[optB88-vdW] Pd₇Te [Fm3̄m, no. 225]: volume of the unit cell = 514.8 Å³, number of atoms in the cell = 32